Simulation summary

ScPdP (F-43m) | LDA | lowest optical phonon at the zone centre (negative if imaginary) 236.9 cm⁻¹
rhombohedral BiI₃, Cuᵢ, growth conditions most conducive to defect formation | r2SCAN+rVV10 with HSE06 band edges (remark: further charges may be stable) | formation energy with Fermi level at valence band top (charge +2) -1.46 eV | formation energy with Fermi level at valence band top (charge +1) -0.78 eV | formation energy with Fermi level at valence band top (charge 0) 1.69 eV | formation energy with Fermi level at valence band top (charge -1) 3.68 eV
Sc6Si2SeS3 (C2/m) | r2SCAN | states at the Fermi level per eV per atom of its element (Sc 3d) 0.49 | states at the Fermi level per eV per atom of its element (Si 3p) 0.11 | states at the Fermi level per eV per atom of its element (Se 4p) 0.064 | states at the Fermi level per eV per atom of its element (S 3p) 0.048
CrPd6Sb (P4/mmm) | r2SCAN | electrons per atom (filled shells, Cr 3d) 4.8 | band centre from the Fermi level (filled shells, Cr 3d) -1.68 eV | electrons per atom (filled shells, Pd 4d) 9.4 | band centre from the Fermi level (filled shells, Pd 4d) -2.81 eV | electrons per atom (filled shells, Sb 5s) 1.6 | band centre from the Fermi level (filled shells, Sb 5s) -9.99 eV
Rb2LiLa(BO3)2 (P21/c) | r2SCAN | rms displacement at 298 K (La, a) 0.077 Å | rms displacement at 298 K (La, b) 0.085 Å | rms displacement at 298 K (La, c) 0.084 Å | rms displacement at 298 K (B, a) 0.094 Å | rms displacement at 298 K (B, b) 0.098 Å | rms displacement at 298 K (B, c) 0.095 Å
Ba₂IrSbN (P4/mmm, tetragonal) | r2SCAN+rVV10 | states at the Fermi level 0.30 per eV per atom
potassium gold fluoride (KAuF₆) (R3̄, rhombohedral) | r2SCAN | lowest optical phonon at the zone centre (negative if imaginary) 87.09 cm⁻¹ | mean electronic relative permittivity 2.516 | long-wavelength refractive index (mean over directions) 1.586 | birefringence (extraordinary less ordinary index) 0.043
Na2SnOsO6 (P-1) | r2SCAN | energy of formation -1.56 eV/atom